Simulation summary

At the r²SCAN level, Y5Ge2Sb in No. 140 shows an E_above_hull of 45 meV per atom, a cohesive energy of the solid of 4.81 eV per atom, a DOS at E_F of 0.66 per eV per atom, an unenhanced Sommerfeld coefficient γ of 12.40 mJ/(mol K²), a ρ of 5.63 g/cm3 and a SOC-corrected formation energy of -0.946 eV per atom.

At the PBEsol+DMFT level, PtIrWV in No. 47 shows a Sommerfeld coefficient γ of 5.640 mJ/(mol K²).

According to r²SCAN+rVV10, TlNa2SbSe4 in No. 119 has an E_above_hull of 43 meV per atom, a cohesive energy of the solid of 2.95 eV per atom, a DOS at E_F of 0.20 per eV per atom, an unenhanced Sommerfeld coefficient γ of 3.84 mJ/(mol K²), a ρ of 5.83 g/cm3 and a SOC-corrected formation energy of -0.666 eV per atom.

According to r²SCAN+U, NiCuTeO6 in No. 102 has an E_above_hull of 102 meV per atom, a DOS at E_F of 0.07 per eV per atom, an unenhanced Sommerfeld coefficient γ of 1.44 mJ/(mol K²), a ρ of 6.27 g/cm3 and a SOC-corrected formation energy of -0.892 eV per atom.

At the r²SCAN level, Ir6NiW5 in No. 71 shows an E_above_hull of 71 meV per atom, a cohesive energy of the solid of 7.50 eV per atom, a DOS at E_F of 0.53 per eV per atom, an unenhanced Sommerfeld coefficient γ of 14.9 mJ/(mol K²), a ρ of 20.3 g/cm3 and a SOC-corrected formation energy of -0.226 eV per atom.

At the PBEsol+DMFT level, NiB4 in No. 166 (biaxial ε_∥ = -0.8%, (0001) plane) shows a Sommerfeld coefficient γ of 1.875 mJ/(mol K²).

At the PBEsol+DMFT level, MoHfGe in No. 62 shows a Sommerfeld coefficient γ of 3.696 mJ/(mol K²).

According to r²SCAN, ordered Sc2RhIn0.5Ga0.5 in No. 166 has an E_above_hull of 102 meV per atom, a cohesive energy of the solid of 4.78 eV per atom, a DOS at E_F of 0.53 per eV per atom, an unenhanced Sommerfeld coefficient γ of 4.96 mJ/(mol K²) and a ρ of 6.40 g/cm3.

According to PBEsol+DMFT, Pd3Sc2Mg in No. 123 (uniaxial strain ε = +1.2% along [110]) has a Sommerfeld coefficient γ of 7.098 mJ/(mol K²).

At the r²SCAN+rVV10 level, ZnEuCsS3 in No. 63 shows an E_above_hull of 25 meV per atom, a cohesive energy of the solid of 3.93 eV per atom, a DOS at E_F of 0.41 per eV per atom, an unenhanced Sommerfeld coefficient γ of 5.76 mJ/(mol K²) and a ρ of 4.46 g/cm3.

At the PBEsol+DMFT level, Hf2FeSi in I-4m2 shows a Sommerfeld coefficient γ of 8.632 mJ/(mol K²).

According to PBEsol+DMFT, a sheet of Ni2SnTe2 (two layers, turned 180°, Te over Ni) has a Sommerfeld coefficient γ of 7.360 mJ/(mol K²).

According to r²SCAN, Zn4Pd8Ca in No. 139 has an E_above_hull of 42 meV per atom, a cohesive energy of the solid of 3.67 eV per atom, a DOS at E_F of 0.31 per eV per atom, an unenhanced Sommerfeld coefficient γ of 9.5 mJ/(mol K²) and a ρ of 9.50 g/cm3.

At the r²SCAN level, AgPt9Rh2 in No. 123 shows an E_above_hull of 25 meV per atom, a cohesive energy of the solid of 5.41 eV per atom, a DOS at E_F of 1.35 per eV per atom, an unenhanced Sommerfeld coefficient γ of 38.0 mJ/(mol K²), a ρ of 18.88 g/cm3 and a SOC-corrected formation energy of -0.003 eV per atom.

At the r²SCAN level, zirconium tin carbide MAX phase (Zr2SnC) shows a lattice vibrational entropy at 50 K of 9.2 J/(mol K), a lattice vibrational entropy at 100 K of 33.2 J/(mol K), a lattice vibrational entropy at 200 K of 76.4 J/(mol K), a lattice vibrational entropy at 298 K of 108.4 J/(mol K), a lattice vibrational entropy at 600 K of 172.0 J/(mol K) and a lattice vibrational entropy at 1000 K of 221.6 J/(mol K).

According to a learned potential, harmonic, on a structure that the potential relaxed and DFT didn't, Rb3Fe2GaO6 in P21 has an upper edge divided by lower edge of the lowest-frequency gap in the phonon spectrum computed with a machine-learning force field (1 without a gap) of 1.37, a MLIP zero-point energy E_ZPE of 53.3 meV per atom and a S_vib (298 K, MLIP) of 338 J/(mol K).

At the r²SCAN level, ordered In0.5Ga0.5N in No. 26 shows a lattice vibrational entropy at 50 K of 2.6 J/(mol K), a lattice vibrational entropy at 100 K of 10.0 J/(mol K), a lattice vibrational entropy at 200 K of 25.4 J/(mol K), a lattice vibrational entropy at 298 K of 38.6 J/(mol K), a lattice vibrational entropy at 600 K of 68.0 J/(mol K) and a lattice vibrational entropy at 1000 K of 92.2 J/(mol K).

According to r²SCAN, GaAg3Sr3 in No. 12 has an E_above_hull of 42 meV per atom, a cohesive energy of the solid of 2.72 eV per atom, a DOS at E_F of 0.64 per eV per atom, an unenhanced Sommerfeld coefficient γ of 10.64 mJ/(mol K²) and a ρ of 5.39 g/cm3.

At the r²SCAN level, amorphous Fe67Y20B13 alloy (at.%) (remark: a learned potential made the glass) shows a phonon entropy at room temperature of 3.60 k_B per atom and an energy of zero-point motion of 40.0 meV per atom.

At the r²SCAN level, PdNbAs2 in No. 62 shows an E_above_hull of 0.0 meV per atom, a cohesive energy of the solid of 4.65 eV per atom, a DOS at E_F of 0.28 per eV per atom, an unenhanced Sommerfeld coefficient γ of 2.64 mJ/(mol K²) and a ρ of 8.65 g/cm3.

According to r²SCAN, Hf3Ge2P in No. 71 has an E_above_hull of 16 meV per atom, a cohesive energy of the solid of 5.96 eV per atom, a DOS at E_F of 0.33 per eV per atom, an unenhanced Sommerfeld coefficient γ of 4.68 mJ/(mol K²), a ρ of 10.28 g/cm3 and a SOC-corrected formation energy of -0.922 eV per atom.

According to r²SCAN, Zn2Au3Ca3 in No. 63 has an E_above_hull of 18 meV per atom, a cohesive energy of the solid of 3.12 eV per atom, a DOS at E_F of 0.44 per eV per atom, an unenhanced Sommerfeld coefficient γ of 8.24 mJ/(mol K²), a ρ of 7.79 g/cm3 and a SOC-corrected formation energy of -0.705 eV per atom.

At the PET-OMAD-S (machine-learned potential) level, TaWCr2 in Fm-3m shows a lowest q = 0 optical phonon frequency ν_opt (minus sign if imaginary) of 170.8 cm^-1, a direction-averaged CLTE at room temperature of 6.286 ×10⁻⁶ K⁻¹, an overall Grueneisen parameter (T = 300 K) of 1.683, a heat capacity at room temperature under constant pressure of 92.32 J/(mol K) and an entropy (298.15 K) of 113.44 J/(mol K).

According to r²SCAN, NiIr2InB in P4/mmm has an E_above_hull of 56 meV per atom, a cohesive energy of the solid of 5.70 eV per atom, a DOS at E_F of 0.25 per eV per atom, an unenhanced Sommerfeld coefficient γ of 3.00 mJ/(mol K²), a ρ of 14.08 g/cm3 and a SOC-corrected formation energy of -0.186 eV per atom.

At the r²SCAN level, PtPd2Rh2Fe4 in No. 12 shows an E_above_hull of 95 meV per atom, a cohesive energy of the solid of 4.96 eV per atom, a DOS at E_F of 0.59 per eV per atom, an unenhanced Sommerfeld coefficient γ of 12.51 mJ/(mol K²), a ρ of 11.22 g/cm3 and a SOC-corrected formation energy of -0.134 eV per atom.

At the r²SCAN+rVV10 level, RuZr6Br15 in No. 229 shows an E_above_hull of 0.0 meV per atom, a cohesive energy of the solid of 4.46 eV per atom, a DOS at E_F of 0.45 per eV per atom, an unenhanced Sommerfeld coefficient γ of 23.5 mJ/(mol K²) and a ρ of 4.93 g/cm3.

According to r²SCAN, melilite-type distrontium zinc disilicate (Sr2ZnSi2O7) has a constant-volume heat capacity at 50 K of 41 J/(mol K), a constant-volume heat capacity at 100 K of 100 J/(mol K), a constant-volume heat capacity at 200 K of 172 J/(mol K), a constant-volume heat capacity at 298 K of 214 J/(mol K), a constant-volume heat capacity at 600 K of 268 J/(mol K) and a constant-volume heat capacity at 1000 K of 287 J/(mol K).

At the PBEsol+DMFT level, PdTcO4 in No. 14 (biaxial ε_∥ = -1.5%, (001) plane) shows a Sommerfeld coefficient γ of 13.248 mJ/(mol K²).

According to PBEsol+DMFT, ordered CoS0.25Te0.75 in No. 99 has a Sommerfeld coefficient γ of 8.760 mJ/(mol K²).

At the r²SCAN level, TaSiC2 in No. 186 shows a lowest q = 0 optical phonon frequency ν_opt (minus sign if imaginary) of 70.89 cm^-1, a direction-averaged CLTE at room temperature of 2.506 ×10⁻⁶ K⁻¹, an overall Grueneisen parameter (T = 300 K) of 0.678, a heat capacity at room temperature under constant pressure of 68.80 J/(mol K) and an entropy (298.15 K) of 67.60 J/(mol K).

At the r²SCAN level, Rh5VZr6 in No. 71 shows an E_above_hull of 55 meV per atom, a cohesive energy of the solid of 6.18 eV per atom, a DOS at E_F of 0.80 per eV per atom, an unenhanced Sommerfeld coefficient γ of 22.7 mJ/(mol K²) and a ρ of 8.61 g/cm3.

At the r²SCAN level, In2AgNa3 in No. 227 shows an E_above_hull of 0.0 meV per atom, a cohesive energy of the solid of 2.01 eV per atom, a DOS at E_F of 0.36 per eV per atom, an unenhanced Sommerfeld coefficient γ of 5.10 mJ/(mol K²) and a ρ of 4.24 g/cm3.